Calculated properties

Crystal & Space group & System & Theory & Seebeck coefficient α for a doping density of 1e+18/cm³ at 900 K [μV/K] & Seebeck coefficient α for a doping density of 1e+19/cm³ at 900 K [μV/K] & Seebeck coefficient α for a doping density of 1e+20/cm³ at 900 K [μV/K] & Seebeck coefficient α for a doping density of 1e+21/cm³ at 900 K [μV/K] \\
\hline
orthorhombic SrCa(CO3)2 & No. 26 & electron transport & r2SCAN + SOC & -701 & -503 & -309 & -138 \\
rhombohedral KPrTe2 & No. 166 & electron transport & r2SCAN + SOC & -674 & -478 & -283 & -116 \\